SrHf3S6 in C2/m
functional: GGA-PBEsol
formation enthalpy: -1.77 eV/atom

Rb3NbTe4 in I-42m
functional: GGA-PBE
formation enthalpy: -0.73 eV/atom

NaSbTe2 in C2/c
functional: r²SCAN
formation enthalpy: -0.54 eV/atom

Sc4Sb3P in Pm-3m
functional: PET-OMAD-S (machine-learned potential)
formation enthalpy: -1.05 eV/atom